{"compound": "monoclinic ordered TiSe₁.₅S₀.₅", "space_group": "No. 6", "method": "r2SCAN+rVV10", "−ε1/ε2 at 633 nm": 0.20, "fraction of incident sunlight absorbed by an opaque specimen [%]": 58, "visible light transmittance of a 10 nm film [%]": 51, "spectral extent of optical hyperbolicity [eV]": 0.00, "mean interband ε″ (800–2500 nm)": 14}